C18H22CuN4O8 (P-1) was studied in r2SCAN+rVV10, where its average Bader volume per N atom equals 11.8 Å3, its average Bader volume per H atom equals 5.0 Å3, its average Bader volume per Cu atom equals 10.8 Å3, its average Bader volume per C atom equals 8.3 Å3 and its average Bader volume per O atom equals 16.7 Å3.
the interface between largely disordered AlZr and a-ZrO2 was studied in r2SCAN with HSE06 band edges (remark: a learned potential made the glass; doubtful), where its p-type Schottky barrier height equals 4.273 eV.
Ti6SnGeN2 (No. 38) (1/1 superlattice) was studied in HSE06 hybrid DFT, where its volume per atom equals 14 Å^3/atom.
Within r2SCAN meta-GGA, Sm(OH)2Cl (No. 62) (for T = 300 K) is found to have a cubic anharmonic force as a percentage of the harmonic force at classical thermal displacements of 18.
Within r2SCAN meta-GGA, CdAlInO4 (No. 74) is found to have a static εr of 10.
RbHSeO4 (No. 1) was studied in r2SCAN meta-GGA, where its electron polaron coupling constant α equals 4.55, its e⁻ polaron binding energy equals 164 meV, its e⁻ polaron eff. mass equals 2.0 m_e and its mean LO phonon frequency ωLO equals 34 meV.
Sc3Se2S (Immm) (+1% uniaxial strain along [001]) was studied in GGA-PBEsol, where its DOS within ~0.2 eV of EF equals 0.529 states/eV per atom, its strain energy equals 0.531 meV/atom and its axial stress under uniaxial loading (tensile positive) equals 0.948 GPa.
ScHfSn4 (No. 38) was studied in r2SCAN meta-GGA, where its electron occupation of the 3d subshell per scandium atom equals 2.0, its occupied Sc 3d band centre relative to EF equals -1.73 eV, its electron occupation of the 5d subshell per hafnium atom equals 3.2, its occupied Hf 5d band centre relative to EF equals -2.31 eV, its electron occupation of the 5s subshell per tin atom equals 1.4 and its occupied Sn 5s band centre relative to EF equals -7.53 eV.
Within GGA-PBEsol, VAu5Ag2 (No. 139) is found to have a volume per atom of 17 Å^3/atom.
Zn2GeTe4 (I-42m) was studied in r2SCAN+rVV10 (remark: without LO-TO splitting), where its highest phonon wavenumber at q = 0 (without LO–TO splitting) equals 226 1/cm.
Within r2SCAN+rVV10, NaAuTe (No. 194) is found to have a mean Bader effective charge QB of Na of 0.87 e, a mean Bader effective charge QB of Au of -0.48 e and a mean Bader effective charge QB of Te of -0.38 e.
Within HSE06 hybrid DFT, InGa3P3As (No. 38) ([001] axis strained uniaxially by -0.5%) is found to have a volume per atom of 22 Å^3/atom.
Within r2SCAN+rVV10, NaTlNpCl6 (No. 163) is found to have a 300 K effective density of valence-band states NV of 6.1e+20 per cm³, a VB1–VB2 splitting in the spin channel of the VBM of 0.00 eV and a depth of the opposite-spin valence-band top below the VBM of 0.24 eV.
Within HSE06 hybrid DFT, a (010)-oriented surface of SrZrSe3 (No. 62) (3.9 Å thick film) is found to have a theoretical band gap Eg of 2.5 eV.
MgNiSi (No. 139) was studied in r2SCAN meta-GGA, where its CIE L* equals 73, its CIELAB red-green coordinate a* equals 0.00, its CIELAB b* equals 3 and its colour coordinate C* (CIELAB) equals 3.
Within GGA-PBEsol, FeSi-type RuSi (P213) (-1% biaxial strain in the (111) plane) is found to have a wavenumber of the lowest-lying optical phonon at the Brillouin zone centre (negative if imaginary) of 164.9 1/cm.
Within r2SCAN+rVV10, C20H26N4 (P-1) is found to have a volume per atom of 8 Å^3/atom.
Cu2SiS3 (Cmc21) was studied in r2SCAN meta-GGA, where its heat capacity per unit mass at constant volume and 298 K equals 0.518 J g⁻¹ K⁻¹.
Re2SbO6 (C2/c) was studied in HSE06 + SOC, where its electrical conductivity per relaxation time σ/τ of the undoped material at room temperature equals 120 ×10¹⁸ per Ω m s, its electrical conductivity per relaxation time σ/τ of the undoped material at 600 K equals 110 ×10¹⁸ per Ω m s and its electrical conductivity per relaxation time σ/τ of the undoped material at 900 K equals 110 ×10¹⁸ per Ω m s.
N-type carriers in Ag3SbO4 (No. 91) was studied in r2SCAN + SOC (remark: The undoped crystal's own electrons and holes change the coefficient by 10 μV/K or more up to 10¹⁸ per cm³ at 300 K, up to 10¹⁹ at 600 K and up to 10¹⁹ at 900 K, and the second set's often at heavier doping and lower temperature too. Those values hang on the gap, and on giving electrons and holes the same relaxation time. r2SCAN usually makes a gap too narrow. HSE06 gives these bands a gap of 1.04 eV), where its Seebeck coefficient at room temperature and a carrier concentration of 1e+18 cm⁻³ equals -348 uV/K, its Seebeck coefficient at room temperature and a carrier concentration of 1e+19 cm⁻³ equals -188 uV/K and its Seebeck coefficient at room temperature and a carrier concentration of 1e+20 cm⁻³ equals -56 uV/K.
Within HSE06 hybrid DFT, ThTiO4 (No. 88) is found to have a theoretical smallest valence-to-conduction band separation at the same k-point of 5.56 eV and a bandgap calculated with spin–orbit coupling (SOC) of 5.40 eV.
Within r2SCAN+SOC, Ru3ZnSiGe (No. 139) (remark: doubtful: the cell and its end members may not have kept one structure) is found to have an alloy formation enthalpy from the P4/mmm parent compounds Ru3ZnSi2 and Ru3ZnGe2 of 15.54 meV/atom.
a-HfO2–BaO–Al2O3–Ta2O5 (60.7 mol% HfO2, 20.2 mol% BaO, 9.5 mol% Al2O3, 9.5 mol% Ta2O5) was studied in r2SCAN meta-GGA (remark: a learned potential made the glass), where its εs equals 15.267.
A neutral O vacancy in double perovskite Sr2CaUO6 was studied in r2SCAN meta-GGA, where its vacancy-induced change in total magnetic moment equals 2 Bohr magnetons.
A 2D slab of NbMn2S6 (No. 12) (1 ML) was studied in r2SCAN+rVV10, where its work function equals 5.5 eV.
half-Heusler LuNiBi (No. 216) was studied in r2SCAN + SOC (remark: The undoped crystal's own electrons and holes change the coefficient by 10 μV/K or more up to 10¹⁹ per cm³ at 300 K, up to 10²⁰ at 600 K and up to 10²⁰ at 900 K, and the second set's often at heavier doping and lower temperature too. Those values, of which some even have their sign reversed, hang on the gap, and on giving electrons and holes the same relaxation time. HSE06 gives these bands a gap of 0.09 eV), where its electrical conductivity per relaxation time σ/τ of the undoped material at room temperature equals 0.26 ×10¹⁸ per Ω m s, its electrical conductivity per relaxation time σ/τ of the undoped material at 600 K equals 2.5 ×10¹⁸ per Ω m s and its electrical conductivity per relaxation time σ/τ of the undoped material at 900 K equals 6.8 ×10¹⁸ per Ω m s.
MgZn (Cmcm) was studied in r2SCAN meta-GGA, where its modulus of elasticity in shear equals 34.4 GPa, its Young's modulus E equals 86.1 GPa, its Poisson coefficient equals 0.25, its D_calc equals 4.20 g/cm3, its modulus of hydrostatic compression equals 55.6 GPa and its universal elastic anisotropy index equals 0.97.
SrRh3BAs (No. 63) was studied in r2SCAN meta-GGA, where its N(EF) equals 0.33 per eV per atom.
Within r2SCAN meta-GGA, BaYAg2 (No. 123) is found to have a reflectance trough wavelength of 630 nm and a reflectance at the dip of 30 %.
Within SCAN, neutral interstitial Pd in Hf2ZrPd4Si4 (No. 12) (cell size N_atoms = 33) is found to have a theoretical ε(lowest unoccupied) − ε(highest occupied) of 0.000 eV.
ZrTl (P4/mmm) was studied in r2SCAN meta-GGA, where its unscreened intraband plasma energy equals 5.38 eV, its lowest principal unscreened plasma frequency equals 4.14 eV, its first (lowest) plasmon energy equals 14.13 eV, its fraction of incident sunlight absorbed by an opaque specimen equals 46 %, its daylight transmission at 10 nm thickness equals 23 % and its width of the hyperbolic frequency range equals 0.00 eV.
Within r2SCAN meta-GGA, CaZr3Rh4 (R-3m) is found to have an ε2^inter(0.5 eV) of 59, an ε2^inter(0.75 eV) of 34, an ε2^inter(1 eV) of 27, an ε2^inter(1.25 eV) of 22, an ε2^inter(1.5 eV) of 18 and an ε2^inter(2 eV) of 14.